Crystal & Space group & Theory & Remark & Highest Γ-point phonon frequency [1/cm] \\
\hline
F6PdSr & R-3 & r2SCAN & without LO-TO splitting & 590 \\